Task: estimate the SevenNet-0 (machine-learned potential) result for tetragonal Sc4HfTaCo6 intermetallic (I4/mmm, no. 139).
Answer: unit cell volume 363.8 Å³ and number of formula units Z 2